r2SCAN+rVV10 predicts that CsBe3SeI5 (P21) has a unit cell volume (20 atoms) of 645.2 Å³.
r2SCAN predicts that Mo2ZrHfN4 (#25) has a unit cell volume of 86.84 Å³, a number of atoms in the cell of 8 and a volume per atom of 10.86 Å³.
PBEsol predicts that GaAl3S3Se3 (#146) has a unit cell volume (hexagonal axes) of 566.6 Å³ and a number of atoms in the cell of 30.
MACE-MPA-0 (machine-learned potential) predicts that Mg4BeSe3Te2 (#44) has a unit cell volume of 551.7 Å³ and a number of formula units Z of 2.